| Compound | Symmetry | Method | Result |
|---|---|---|---|
| Li3InO3 (lithium indium oxide) | P-31c, #163 | r2SCAN | cell volume V 280.8 Å³; number of formula units Z 4; volume per atom 10.03 Å³ |
| A-type Y2O3 | P-3m1 | SevenNet-0 (machine-learned potential) | cell volume 69.58 Å³; number of formula units Z 1; volume per atom 13.92 Å³ |